DFT results

r²SCAN+rVV10 run on (H3O)C2O2Cl2F·5H2O (space group P-1) finished: average Bader volume per C atom = 4.6 Å3, average Bader volume per H atom = 1.6 Å3, average Bader volume per O atom = 18.1 Å3, average Bader volume per Cl atom = 29.4 Å3, average Bader volume per F atom = 13.1 Å3
HSE06 hybrid DFT run on ZrPd2Au (space group I4/mmm, No. 139) finished: cell volume per atom = 16.6 Å^3/atom
HSE06 hybrid DFT run on NaAgI6 (space group P-1, No. 2) finished: d_max from I to its first coordination shell = 2.719 Å
r²SCAN+U run on SrLaMnO4 (space group Cmcm, No. 63) (remark: metallic, and in good metals electrons carry most of the heat) finished: B/G ratio = 2.10, longitudinal sound velocity = 6.27 km s⁻¹, transverse acoustic velocity = 3.38 km s⁻¹, average speed of sound = 3.78 km s⁻¹, Debye temperature θD = 472 K, minimum lattice contribution to the thermal conductivity = 1.3 W m⁻¹ K⁻¹
r2SCAN meta-GGA run on CuBS2 (space group Pmc2_1, No. 26) finished: modulus of elasticity in shear = 67.1 GPa, modulus of elasticity = 170 GPa
HSE06 hybrid DFT run on HgGa4As4S (space group R3m, No. 160), (10-10)-plane biaxial strain: -1.2% finished: computed Eg = 1.23 eV
r2SCAN meta-GGA run on Heusler Co2FeGe (space group Fm-3m) finished: ρ = 8.82 g/cm^3, formation energy ΔEcp relative to the most competing phases = -23 meV per atom, cohesive energy = 4.70 eV per atom, density of states at the Fermi level = 0.15 per eV per atom
r2SCAN meta-GGA run on VAu8Al2 (space group Cm, No. 8) finished: plasma frequency ωp = 2.87 eV, rms electron group velocity at EF = 4.09 ×10⁵ m/s, interconnect figure of merit ρλ = 26.9 ×10⁻¹⁶ Ω m², minimum plasma energy ħω_p = 2.39 eV, Drude plasma energy (maximum over directions) = 3.41 eV, ρλ product along the best axis = 20.1 ×10⁻¹⁶ Ω m²
r2SCAN meta-GGA run on half-Heusler TiIrSb, +2.4% uniaxial deformation along [110], cell otherwise fixed finished: energy relative to the unstrained structure = 8.674 meV per atom, tension-positive uniaxial stress = 6.136 GPa
r²SCAN+rVV10 shifted to the HSE06 gap run on In2HfSe3 (space group P2_1/m, No. 11) finished: principal refractive index at 589 nm (37° from a) = 3.87, b-axis refractive index at 589 nm = 4.40, refractive index n for 589 nm light polarised at 47° to the c axis = 4.80
r²SCAN+rVV10 run on B–Si–O glass (21.8 at.% B, 15.2 at.% Si and 63 at.% O) (remark: a learned potential made the glass) finished: harmonic phonon specific heat at 100 K = 0.310 J/g·K, harmonic phonon specific heat at 150 K = 0.459 J/g·K, harmonic phonon specific heat at 200 K = 0.591 J/g·K, harmonic phonon specific heat at 250 K = 0.707 J/g·K, harmonic phonon specific heat at 300 K = 0.809 J/g·K, harmonic phonon specific heat at 400 K = 0.974 J/g·K
r²SCAN with HSE06 band edges run on BaAuSF (space group Cmme), F on S's site, in the growth that favours it most finished: energy of defect formation with the Fermi level at the gap centre = 1.67 eV
r2SCAN meta-GGA run on Fe2VGa (space group P4/mmm, No. 123) finished: average Bader charge of Fe = -0.43 e, average Bader charge of V = 0.93 e, average Bader charge of Ga = -0.06 e
r2SCAN meta-GGA run on Cu6GaAl (space group Pmm2, No. 25) finished: N_3d(EF) of Cu in states/(eV·Cu atom) = 0.11, N_4s(EF) of Ga in states/(eV·Ga atom) = 0.11, N_4p(EF) of Ga in states/(eV·Ga atom) = 0.44, N_3p(EF) of Al in states/(eV·Al atom) = 0.46
r2SCAN meta-GGA run on Gd3Ni6Si2 (space group Im-3m, No. 229) (remark: metallic, and in good metals electrons carry most of the heat) finished: B/G ratio = 1.80, longitudinal sound velocity = 4.96 km s⁻¹, transverse acoustic velocity = 2.80 km s⁻¹, average speed of sound = 3.12 km s⁻¹, Debye temperature θD = 374 K, minimum lattice contribution to the thermal conductivity = 0.95 W m⁻¹ K⁻¹
r2SCAN meta-GGA run on Hf4Rh5In (space group P4/mmm) finished: N_5d(EF) of Hf in states/(eV·Hf atom) = 0.65, N_4d(EF) of Rh in states/(eV·Rh atom) = 0.51, N_5s(EF) of In in states/(eV·In atom) = 0.10, N_5p(EF) of In in states/(eV·In atom) = 0.26
r²SCAN+rVV10 run on Ga2Se5 (space group I4/m), at 600 K finished: cubic-to-harmonic force ratio in percent at classical thermal displacements = 23, four-phonon percentage of the total scattering rate of heat-carrying phonons = 17, percent of lattice heat conduction due to interband phonon tunneling = 9
r2SCAN meta-GGA run on Ti–Al–Hf–O glass (12.4 at.% Ti, 12 at.% Al, 11 at.% Hf and 64.7 at.% O) (remark: a learned potential made the glass) finished: εs = 17.886
r2SCAN meta-GGA run on SrMgInGe2 (space group I-4m2, No. 119) finished: R(450 nm) = 56 %, R(550 nm) = 52 %, R(633 nm) = 50 %, R(650 nm) = 49 %
r²SCAN + spin-orbit coupling run on LaCuZnP2 (space group P3m1, No. 156), n-type carriers (remark: The undoped crystal's own electrons and holes change the coefficient by 10 μV/K or more up to 10¹⁸ per cm³ at 300 K, up to 10¹⁹ at 600 K and up to 10²⁰ at 900 K, and the second set's often at heavier doping and lower temperature too. Those values hang on the gap, and on giving electrons and holes the same relaxation time. r2SCAN usually makes a gap too narrow. HSE06 gives these bands a gap of 0.48 eV) finished: maximum PF/τ at 300 K = 11 ×10¹⁰ W/(m K² s), maximum PF/τ at 600 K = 29 ×10¹⁰ W/(m K² s), maximum PF/τ at 900 K = 54 ×10¹⁰ W/(m K² s)
DFT (PBEsol) run on HfAuCuAl (space group F-43m) finished: cell volume per atom = 16.1 Å^3/atom
HSE06 hybrid DFT run on zinc-blende SiGe (space group F-43m), As on Si's site next to P on Si's site, an ordered alloy (remark: As_Si–P_Si can rearrange into a lower defect; shallow levels aren't counted) finished: most positive stable charge state = 2 e
r2SCAN meta-GGA run on CaB2C6 (space group Fmm2, No. 42) finished: elastic constant C11 = 643 GPa, elastic constant C12 = 1.4 GPa, elastic constant C13 = 101 GPa, elastic constant C22 = 131 GPa, elastic constant C23 = 1.7 GPa, elastic constant C33 = 638 GPa
PET-MAD-S 1.6 (machine-learned potential) run on TlSe-type InGaTe2 (space group I4/mcm, No. 140), (110)-plane biaxial strain: +1% finished: softest optical mode frequency at q = 0 (negative if unstable) = -31.16 cm^-1